Computed values

At the MACE-MPA-0 (machine-learned potential) level, monoclinic C1 N5 Nb3 Ta3 [Pm] shows a cell volume of 138.6 Å³ and a number of formula units Z of 1.
At the DFT-LDA level, cotunnite-type strontium dihydride shows a cell volume (Z = 4) of 164.8 Å³ and a volume per atom of 13.73 Å³.
According to PET-OMAD-S (machine-learned potential), half-Heusler yttrium platinum antimonide has a cell volume of 278.8 Å³, a number of formula units Z of 4 and a volume per atom of 23.24 Å³.
According to MACE-MPA-0 (machine-learned potential), AgAlHf2O6 [P4/mmm] has a cell volume of 133.0 Å³ and a number of atoms in the cell of 10.
At the SevenNet-0 (machine-learned potential) level, orthorhombic Ca1 Fe1 O4 Sr2 [Pmmm] shows a cell volume of 126.4 Å³ and a number of formula units Z of 1.
At the r²SCAN level, monoclinic Cs2 Ge1 O4 Pb1 [C2] shows a cell volume (16 atoms) of 394.4 Å³ and a volume per atom of 24.65 Å³.
At the PBEsol+U level, rhombohedral As2 Cs1 K2 Rb1 Zn1 [R3m] shows a cell volume (hexagonal axes) of 818.0 Å³ and a number of atoms in the cell of 21.
According to r²SCAN, SnO2 [P42/nmc] has a cell volume of 68.40 Å³, a number of formula units Z of 2 and a volume per atom of 11.40 Å³.
According to r²SCAN+rVV10, orthorhombic Al2 Se2 Sr1 Te2 [Cccm] has a cell volume of 842.8 Å³ and a number of atoms in the cell of 28.
At the SevenNet-l3i5 (machine-learned potential) level, trigonal Al2 C2 Nb1 Zr3 [P-3m1] shows a cell volume of 270.6 Å³, a number of formula units Z of 2 and a volume per atom of 16.91 Å³.
According to HSE06+D3, rhombohedral antimony(III) sulfide (Sb2S3) [R-3m] has a cell volume (hexagonal axes, Z = 3) of 365.5 Å³.
According to rVV10, trigonal S1 Se7 Sn3 Ti1 [P3m1] has a cell volume of 307.1 Å³ and a number of atoms in the cell of 12.
According to MACE-MPA-0 (machine-learned potential), orthorhombic Au1 Ni2 Pt2 Sc1 [Imm2] has a cell volume of 184.3 Å³, a number of atoms in the cell of 12 and a volume per atom of 15.35 Å³.
According to GGA-PBE, hexagonal Mn1 Nb3 S6 [P6_322] has a cell volume (Z = 2) of 364.2 Å³.
According to GFN1-xTB (tight binding), monoclinic C2 N5 Ti6 Zr1 [Cm] has a cell volume (28 atoms) of 266.7 Å³ and a volume per atom of 9.524 Å³.
At the PET-MAD-S 1.6 (machine-learned potential) level, Zn3CdIn2P2N8 [P1] shows a cell volume of 191.7 Å³ and a number of atoms in the cell of 16.
At the r²SCAN level, omeiite (OsAs2) shows a cell volume of 102.4 Å³ and a number of formula units Z of 2.
According to MACE-MPA-0 (machine-learned potential), trigonal Hf2 Nb1 O6 [P-3m1] has a cell volume of 97.19 Å³ and a number of atoms in the cell of 9.
According to r²SCAN, orthorhombic B2 Y3 [Cmmm] has a cell volume (Z = 2) of 213.0 Å³.
According to HSEsol, tetragonal Na3 Se4 Ta1 [I-42m] has a cell volume of 506.9 Å³ and a number of atoms in the cell of 16.
At the r²SCAN+rVV10 level, monoclinic Ni2 Pd2 W1 [Cm] shows a cell volume (Z = 2) of 130.4 Å³ and a volume per atom of 13.04 Å³.
According to OFR2, rocksalt aluminium arsenide has a cell volume of 144.7 Å³ and a number of formula units Z of 4.
At the GFN1-xTB (tight binding) level, rhombohedral Bi3 Sb1 Te6 [R-3m] shows a cell volume (hexagonal axes, 60 atoms) of 1809 Å³ and a volume per atom of 30.16 Å³.
At the r²SCAN level, orthorhombic Au2 O5 Ru1 [Cmmm] shows a cell volume (32 atoms) of 469.8 Å³.